Formula  Space group  Theory  Result
Cs17Pr18AuS36  P3m1, trigonal  HSEsol  cell volume (72 atoms) 2216 Å³
Ag3AsSe4  P-43m, cubic  hybrid DFT (HSE06)  volume of the unit cell (Z = 1) 212.2 Å³
Y3Rh2In4  P-6, hexagonal  DFT (r2SCAN)  cell volume V 201.8 Å³; number of atoms in the cell 9; volume per atom 22.42 Å³
Sn3SeTe2  P-3m1, trigonal  DFT (PBEsol)  unit cell volume 176.5 Å³; number of formula units Z 1
ordered In0.5Ga0.5Te  Pm, monoclinic  HSE06+D3  unit cell volume (8 atoms) 250.0 Å³
Ba2NiH6  C2/m, monoclinic  r2SCAN+rVV10  volume of the unit cell (Z = 2) 260.5 Å³
ScBAl2N4  P-42m, tetragonal  DFT (PBEsol)  unit cell volume (Z = 1) 80.44 Å³
CaNiF3  Pm-3m, cubic  DFT (PBE)  unit cell volume (5 atoms) 69.71 Å³